Computed values

RhNi₆Fe₂ (C2/m) | r2SCAN + SOC | total spin magnetisation (μ₀M_spin): 1.29 T
CuRhNi₆ (Fmmm) | r2SCAN + SOC | total spin magnetisation (μ₀M_spin): 0.69 T
Fe₂Sc₆Te (Immm) | r2SCAN + SOC | total spin magnetisation (μ₀M_spin): 0.07 T
Co₁₀Mn₄VGe₅ (R-3m) | r2SCAN + SOC | total spin magnetisation (μ₀M_spin): 1.16 T
MnNi2Pd6 (C2/m) | r2SCAN + SOC | total spin magnetisation (μ₀M_spin): 0.71 T
InAu₄Ti₃ (P4/mmm) | r2SCAN + SOC | total spin magnetisation (μ₀M_spin): 0.30 T
VTiC₂ (P6₃/mmc) | r2SCAN + SOC | total spin magnetisation (μ₀M_spin): 0.20 T
RuCo₃ (I4/mmm) | r2SCAN + SOC | total spin magnetisation (μ₀M_spin): 1.75 T
Cu₅Ni₁₂La₂ (R-3m) | r2SCAN + SOC | total spin magnetisation (μ₀M_spin): 0.16 T
Fe2Pd8Pt (C2/m) | r2SCAN + SOC | total spin magnetisation (μ₀M_spin): 0.71 T
Ga₃Ir₄Fe (P4/mmm) | r2SCAN + SOC | total spin magnetisation (μ₀M_spin): 0.49 T
Pt₅Ni₂V (Pbam) | r2SCAN + SOC | total spin magnetisation (μ₀M_spin): 0.09 T
Ni₃V₂Si (P6₃/mmc) | r2SCAN + SOC | total spin magnetisation (μ₀M_spin): 0.64 T
CrZn5 (P-62m) | r2SCAN + SOC | total spin magnetisation (μ₀M_spin): 0.56 T
Mn₂Ag₅F₁₂ (C2/m) | r2SCAN + SOC | total spin magnetisation (μ₀M_spin): 0.30 T
IrVTi₂ (Fm-3m) | r2SCAN + SOC | total spin magnetisation (μ₀M_spin): 0.37 T
Pd₃Co (P4/mmm) | r2SCAN + SOC | total spin magnetisation (μ₀M_spin): 0.63 T; vs expt.: Pd3Co (phase not stated): saturation moment per atom 0.84 μB
VNiTaS₄ (Imma) | r2SCAN + SOC | total spin magnetisation (μ₀M_spin): 0.16 T
Ni₆Co₂Cr (Fmmm) | r2SCAN + SOC | total spin magnetisation (μ₀M_spin): 0.46 T
CoFeHfB₂ (I-4m2) | r2SCAN + SOC | total spin magnetisation (μ₀M_spin): 0.71 T
Mn2Co5GeB2 (P4/mbm) | r2SCAN + SOC | total spin magnetisation (μ₀M_spin): 1.15 T
Mn2FeNi (I-4m2) | r2SCAN + SOC | total spin magnetisation (μ₀M_spin): 0.67 T